* K8CaSe6 (I-42m): r²SCAN+rVV10 Ca 3d projected DOS at the Fermi level (states/eV per Ca atom) 0.079, Se 4p projected DOS at the Fermi level (states/eV per Se atom) 0.66
* B2 iron monosilicide: DFT-r2SCAN Fe 3d projected DOS at the Fermi level (states/eV per Fe atom) 0.24, Si 3p projected DOS at the Fermi level (states/eV per Si atom) 0.010
* Sr2Pt3Zn6 (P-62m): DFT-r2SCAN Sr 4d projected DOS at the Fermi level (states/eV per Sr atom) 0.36, Pt 5d projected DOS at the Fermi level (states/eV per Pt atom) 0.16, Zn 3d projected DOS at the Fermi level (states/eV per Zn atom) 0.007